orthorhombic iron(III) oxybromide (space group No. 59) by r²SCAN+U+rVV10 shifted to the HSE06 gap => calculated energy difference ΔE (absorption onset minus band gap) 0.56 eV, direct absorption onset at α = 10 μm⁻¹ 3.05 eV, α_dir(589 nm) 0.00 per μm, ideal solar cell efficiency for a 0.5 μm thick absorber with direct absorption only 8.3 %
monoclinic Ba2TbAg5S6 (space group No. 12) by r²SCAN shifted to the HSE06 gap (remark: 4f levels left out) => calculated energy difference ΔE (absorption onset minus band gap) 0.26 eV, direct absorption onset at α = 10 μm⁻¹ 3.24 eV, α_dir(589 nm) 0.00 per μm, ideal solar cell efficiency for a 0.5 μm thick absorber with direct absorption only 10.6 %
triclinic Mo4O11 (space group No. 1) by r²SCAN+U shifted to the HSE06 gap => calculated energy difference ΔE (absorption onset minus band gap) 0.17 eV, direct absorption onset at α = 10 μm⁻¹ 1.11 eV, α_dir(589 nm) 20 per μm, ideal solar cell efficiency for a 0.5 μm thick absorber with direct absorption only 17.3 %
monoclinic TlNbOBr4 (space group No. 5) by r²SCAN+rVV10 shifted to the HSE06 gap => calculated energy difference ΔE (absorption onset minus band gap) 0.34 eV, direct absorption onset at α = 10 μm⁻¹ 2.53 eV, α_dir(589 nm) 0.49 per μm, ideal solar cell efficiency for a 0.5 μm thick absorber with direct absorption only 16.1 %